formula	space group	functional	result
tetragonal TlInSe2	I4/mcm	DFT (LDA)	volume of the conventional unit cell 421.7 Å³; number of formula units Z 4
L12 YPd3	Pm-3m	DFT-r2SCAN	volume of the conventional unit cell (4 atoms) 68.84 Å³; volume per atom 17.21 Å³